DFT results

crystal  symmetry  functional  remark  result
HgCd6Se3Te4  R3m  Stillinger-Weber (force field)  -  unit cell volume (hexagonal axes, 42 atoms) 1309 Å³
Pd2Si  Fm-3m  DFT (r2SCAN)  -  volume of the conventional unit cell (12 atoms) 184.4 Å³
akimotoite (MgSiO3)  -  DFT (r2SCAN)  -  unit-cell volume (hexagonal axes) 262.2 Å³; number of formula units Z 6; volume per atom 8.740 Å³
CoCuIn2  Imm2  MACE-MPA-0 (machine-learned potential)  -  unit cell volume (8 atoms) 141.7 Å³
chalcopyrite NaPN2  I-42d  hybrid DFT (HSE06)  -  unit-cell volume (Z = 4) 171.8 Å³
Pb3WO6  P21/c  r²SCAN+rVV10  -  cell volume V 678.4 Å³; number of formula units Z 4
Sn4Mn8Nb3Ta  Pm-3m  DFT (r2SCAN)  -  unit cell volume 263.8 Å³; number of formula units Z 1; volume per atom 16.49 Å³
Ni2NbHf  R3m  DFT (r2SCAN)  -  unit-cell volume (hexagonal axes) 2287 Å³; number of formula units Z 39; volume per atom 14.66 Å³
CsGdCdO3  Cmcm  DFT (r2SCAN)  -  unit cell volume (24 atoms) 496.8 Å³; volume per atom 20.70 Å³
NbN  Fm-3m  DFT (r2SCAN)  -  unit cell volume 88.10 Å³; number of formula units Z 4
normal spinel Mg2SnO4  Fd-3m  WC  -  unit cell volume 646.6 Å³; number of formula units Z 8
IrFrF6  R-3  DFT (PBEsol)  doubtful: two programs disagree under PBEsol  cell volume (hexagonal axes, 24 atoms) 454.4 Å³; volume per atom 18.93 Å³
InAlAg2Te4  I-4  DFT (PBEsol)  -  unit cell volume (16 atoms) 500.1 Å³
MgCaF4  P4/mmm  DFT (LDA)  -  cell volume (6 atoms) 66.54 Å³; volume per atom 11.09 Å³
Ni4Ti3  I4/mmm  MACE-MPA-0 (machine-learned potential)  -  volume of the unit cell (14 atoms) 183.7 Å³
Cu2ErSi2  I4/mmm  DFT (PBE)  -  cell volume V (Z = 2) 156.0 Å³
γ-Ni3Mo  -  DFT (LDA)  -  conventional cell volume 88.89 Å³; number of formula units Z 2
AlLiO2  Aem2  rigid-ion Morse (force field)  -  conventional cell volume (32 atoms) 310.5 Å³
Mg2AsI  R3m  DFT (PBE)  -  conventional cell volume (hexagonal axes, Z = 3) 396.8 Å³
MnP-type ZrTe  -  hybrid DFT (HSE06)  -  cell volume V (Z = 4) 193.8 Å³
La5B2N6  C2/m  DFT (PBE)  -  volume of the unit cell (Z = 2) 406.9 Å³
Fe2La3NaO9  P3c1  r²SCAN+U  -  volume of the conventional unit cell (Z = 2) 367.8 Å³
TiCu3Ba4O9  Pm-3n  DFT (r2SCAN)  -  unit cell volume (34 atoms) 488.6 Å³
BaSeS  Cc  vdW-DF-cx  -  volume of the conventional unit cell 364.2 Å³; number of formula units Z 4
YAg2Sn  Fm-3m  optB88-vdW  -  cell volume V (16 atoms) 353.6 Å³
C4H6Cl4N2Zr  P21/c  r²SCAN+rVV10  -  unit cell volume 1030 Å³; number of formula units Z 4
AuPdO2  R-3m  SevenNet-0 (machine-learned potential)  -  volume of the conventional unit cell (hexagonal axes, Z = 3) 179.5 Å³
NaSb  P6_3/mmc  PBE+D3(BJ)  -  cell volume (Z = 2) 143.6 Å³; volume per atom 35.89 Å³
Cu3Au2Pt2  P-1  EAM (force field)  -  cell volume V (7 atoms) 97.66 Å³
Cd3HgSe4  P-43m  r²SCAN+rVV10  -  unit cell volume 228.5 Å³; number of formula units Z 1
CsPt4P2  Cmmm  DFT (r2SCAN)  -  volume of the conventional unit cell 290.8 Å³; number of formula units Z 2
IrGaNaO5  C2/c  r²SCAN+rVV10  -  cell volume 382.7 Å³; number of formula units Z 4